Simulation summary

According to r2SCAN, the calcium rhodium oxide Ca2RhO4 [Cmce] (remark: the magnetic order is undecided) has a maximum local magnetic moment of 0.52 μ_B, a magnetic polarization J of 0.13 T, a magnitude of the spin polarization at the Fermi level of 100 % and an energy change from FM to the most stable non-FM ordering of 1 meV per magnetic atom.
At the r2SCAN + spin-orbit coupling level, positive charge carriers (holes) in calcium hafnium oxide Ca6HfO8 [Fm-3m] shows a maximum PF/τ at 300 K of 17 ×10¹⁰ W/(m K² s), a maximum PF/τ at 600 K of 27 ×10¹⁰ W/(m K² s) and a maximum PF/τ at 900 K of 32 ×10¹⁰ W/(m K² s).
According to r2SCAN, Ba2Sr6Pt [Fm-3m] has an electric field gradient Vzz at Ba of 0.00 ×10²¹ V/m², an electric field gradient Vzz at Sr of -3.94 ×10²¹ V/m², a quadrupole asymmetry parameter for strontium of 0.00, a modulus of the strontium nuclear quadrupole coupling e²Qq/h of 29.0 MHz, a Sr NQR frequency ν_NQR (highest line) of 4.84 MHz and an electric field gradient Vzz at Pt of 0.00 ×10²¹ V/m².
At the r2SCAN+rVV10 level, the Pca2_1 PtGeSe(010)/Fm-3m KF(100) interface shows an ideal work of separation of 0.220 J/m2, a shortest nearest-neighbour distance across the interface of 3.44 Å and an interfacial dipole shift of 0.290 eV.